Simulation summary

According to r²SCAN, Ti₂GaN (P6₃/mmc, No. 194) has a mean Bader basin volume (Ti) of 9.7 Å³, a mean Bader basin volume (Ga) of 20.8 Å³ and a mean Bader basin volume (N) of 11.3 Å³. At the r²SCAN+rVV10 level, CsKI2 (R-3m) shows a theoretical least direct gap with spin-orbit coupling of 4.12 eV. At the r²SCAN level, Ni6GeSe2 (I4mm) shows a magnetisation of 0.011 T and a spin polarisation at Fermi level of 19 %. According to r²SCAN with HSE06 band edges, an As antisite on the F site in BaZnAsF (P4/nmm, No. 129) has a transition level below conduction band (+1/0) of 0.80 eV. According to r²SCAN, cesium hexafluorohafnate (P-3m1, No. 164) has a theoretical least direct gap of 8.27 eV and a theoretical band gap with spin-orbit coupling of 8.21 eV. According to r²SCAN, Ti₃MoN₅ (I-4, No. 82) has a formation energy of -1.43 eV per atom. At the r²SCAN level, the (100) surface of MnGaGe (P4/nmm) shows a work function of 4.21 eV. At the WC level, Sc₄Fe₃Ru (Im-3m, No. 229) (remark: doubtful: it includes the strain energy of another functional's geometry) shows an energy of mixing from ScFe and ScRu in the Pm-3m structure of 2.901 meV/atom. According to HSE06, a P dopant on a S site in alpha-terbium(III) sulfide (Wyck. 4c, x/a = 0.12, y/b = 0.25, z/c = 0.94) (remark: 4f levels left out) has a transition level above valence band (+1/-1) of 1.20 eV and a transition level below conduction band (+1/-1) of 0.13 eV. According to r²SCAN, CaRh (Cmcm) has a Neel temperature of 68 K, a mean field temperature of 142 K and a Curie Weiss temperature of 116 K. According to r²SCAN, Au₄SnGe₂ (C2/m, No. 12) has a field gradient Vzz (Sn) of -2.37 ×10²¹ V/m² and a field gradient's asymmetry (Sn) of 0.56. According to PBEsol+DMFT, VHg₂ (I4/mmm, No. 139) has a largest lasting moment of a d shell in the paramagnet of 2.818 μB and a largest instantaneous moment of a d shell of 3.193 μB. At the r²SCAN level, Ga₂AlCrS₆ (C2/c, No. 15) shows an isochoric specific heat at 298 K of 0.531 J/(g K). According to LDA, Cu2HgZrSe2Te2 (Fmm2) has a theoretical smallest direct gap of 0.308 eV. At the r²SCAN level, Na₂ZrGe₂O₇ (P-1, No. 2) shows an electron Frohlich coupling of 2.49, an electron polaron binding of 161 meV, an electron polaron mass of 0.80 m_e, a hole Frohlich coupling of 8.66 and a mean longitudinal polar phonon of 62 meV. According to r²SCAN+rVV10 shifted to the HSE06 gap, C₁₆H₁₂F₅NO₂ (P2₁, No. 4) has an onset of direct absorption at 1 per μm of 3.84 eV, a theoretical onset above band gap of 0.00 eV, an onset of direct absorption at 10 per μm of 4.04 eV, a direct absorption at 589 nm of 0.00 per μm and an efficiency of an ideal solar cell 0.5 μm thick by direct absorption of 0.2 %.